Simulation summary

Compound & Symmetry & Functional & Volume [Å³/atom] \\
\hline
Tl$_2$SiSe$_3$ & P$\bar{1}$, No. 2 & r2SCAN meta-GGA & 30 \\